Crystal	Symmetry	Case	Functional	Remark	Result	observed
Sr$_3$Co(CN)$_3$	#176	-	r2SCAN meta-GGA	-	density 3.78 g/cm³; energy above competing phases -104 meV/atom; cohesive energy 5.47 eV/atom	-
Cs$_5$GdO$_4$	#11	-	r2SCAN meta-GGA	the magnetic order is undecided	largest atomic moment 6.80 μB; magnetisation 0.28 T; lead of parallel spins over the best other order 0.0 meV per magnetic atom	-
LuPd$_2$Ge$_2$	#139	-	GGA-PBEsol	-	magnetic moment 0.0 μB per atom	-
CaRhP	P63/mmc	-	r2SCAN+rVV10	-	density 5.00 g/cm³; energy above competing phases 78 meV/atom; cohesive energy 4.92 eV/atom; states at Fermi level 0.67 per eV per atom	-
GeSiC$_2$	#115	-0.5% uniaxial strain along [001]	GGA-PBEsol	-	bulk modulus 206 GPa	-
monoclinic BeNaO4P	#14	-	HSE06 hybrid DFT	-	calculated band gap 7.4 eV	-
Bi$_2$Sb$_2$S$_3$Te$_3$	#8	two-dimensional (2D) nanosheet, 1 layer	PBE+D3(BJ)	-	cleavage energy 0.4 J/m²	-
zinc-blende ZnS	#216	-1% biaxial strain in the (001) plane	GGA-PBEsol	-	calculated band gap 2.1 eV	unstrained ZnS (sphalerite, F-43m): band gap = 3.6 eV (at Γ)